Simulation summary

We ran r2SCAN on Pd8Al11 in P3m1 and found that its net magnetic moment per formula unit is 0.00 μB. When CoPt2Ni in P3m1 is calculated with WC (remark: another spin order may be lower), the total spin moment is 3.20 μB/formula unit. When Ti4O5 in I4/m is calculated with r²SCAN+rVV10, the magnetic moment is 0.00 μB per formula unit. When TiTa3 in Immm is calculated with r2SCAN (remark: the magnetic order is undecided), the total spin moment per formula unit is 0.00 μB. When RbAlF4 in P4/mmm is calculated with r2SCAN, the total spin moment is 0.00 μB/formula unit. When Hf3PdPt2Sn3 in P3m1 is calculated with r²SCAN+rVV10, the total spin moment is 0.00 μB/formula unit. When UFe4Si4 in I4/m is calculated with PBEsol (remark: not the ground state), the net moment per formula unit is 1.92 μB. When Ni2BeZn2 in I4/mmm is calculated with r2SCAN, the net magnetic moment is 0.00 μB per formula unit.